DFT results

compound; symmetry; system; theory; remark; result
GaGeTe3; Cmc2_1; -; r2SCAN+rVV10; elastically unstable; density 5.88 g cm⁻³
Tl2CuAsO4; P21/c; -; r2SCAN+SOC; -; "valence-band spin-splitting energy 0.00 meV; k-linear spin-splitting coefficient of the valence band 0.00 eV Å; conduction band spin-splitting energy 0.00 meV; conduction-band spin-splitting constant α 0.00 eV Å"
Mg4GeS6; Cc; -; r2SCAN shifted to the HSE06 gap; -; "direct optical absorption onset E_onset at 1 μm⁻¹ 4.00 eV; computed excess of the optical onset over the energy gap 0.82 eV; direct optical absorption onset E_onset at 10 μm⁻¹ 4.84 eV; linear absorption coefficient (direct transitions, 589 nm) 0.00 per μm; ideal solar cell efficiency η (thickness L = 0.5 μm, direct absorption) 0.6 %"
ZnPtTiMg; F-43m; -; PET-OMat-S (machine-learned potential); -; "longitudinal wave speed cL in a polycrystal 4.610 km s⁻¹; transverse sound velocity vt of the polycrystalline aggregate 2.355 km s⁻¹; Debye temperature derived from elastic moduli 312.4 K"
Ti2Y2O7; P2_1; -; DFT-r2SCAN; -; "electron DOS mass mde 3.8 m_0; electron effective density of states (Nc) at 300 K 1.8e+20 cm^-3; energy separation to the next conduction band 0.06 eV; effective mass (holes) 2.8 m_0; valence-band density-of-states effective mass 2.8 m_0; effective valence band density of states (300 K) 1.2e+20 cm^-3"
Al4CaO7 (001) surface; C2/c; outermost layer 2 O, subsurface O; DFT-r2SCAN; -; "filled surface-state position with respect to the VB maximum 0.65 eV; isotropic surface stress f (tensile positive) 0.0 N/m"
Ru2Si; Fd-3m; -; DFT-HSE06; -; computed band gap Eg 0.0 eV
Ru3Nb2Ge2; R3m; at T = 300 K; DFT-r2SCAN; -; "50% thermal conductivity accumulation frequency at 100 nm grain size 114 1/cm; 90% thermal conductivity accumulation frequency at 100 nm grain size 208 1/cm"
IO2; P21/c; -; r2SCAN+rVV10; -; bulk modulus B 31 GPa
RbSbBrF3; P-1; -; DFT-r2SCAN; -; "mean vibrational wavenumber of the Rb sublattice 74 1/cm; mean vibrational wavenumber of the Sb sublattice 146 1/cm; mean vibrational wavenumber of the Br sublattice 74 1/cm; mean vibrational wavenumber of the F sublattice 269 1/cm"
Co3Ge2Te2; R-3m; -; MACE-MPA-0 (machine-learned potential); doubtful: it relaxed to a cell whose proportions differ from the given one's by over 8%; "single-crystal elastic constant C44 54.76 GPa; νH 0.259; longitudinal wave speed cL in a polycrystal 4.000 km s⁻¹; transverse sound velocity vt of the polycrystalline aggregate 2.282 km s⁻¹; Debye temperature derived from elastic moduli 291.2 K"
Hg2P3Cl; C2/c; -; r2SCAN+SOC; -; Seebeck coefficient at zero doping and 900 K with 1/τ(E) ∝ DOS(E) -539 μV K⁻¹
AlPr7Br12; R-3; -; r2SCAN+rVV10; -; "closest Pr–Al contact distance 2.89 angstrom; closest Pr–Br contact distance 2.98 angstrom"
Rh5Hf; Cmmm; at 6 GPa; OFR2; -; DOS within ~0.2 eV of EF 1.090 states/eV per atom
LaSi3As5; R3m; -; r2SCAN+rVV10; -; "density 4.76 g cm⁻³; formation energy ΔEcp relative to the most competing phases 259 meV atom⁻¹; cohesive energy Ec 4.01 eV atom⁻¹; density of states at the Fermi energy 0.06 per eV per atom"
In4N3As; P3m1; under uniaxial strain of -1.2% in the [0001] direction; HISS; -; computed band gap Eg 0.0 eV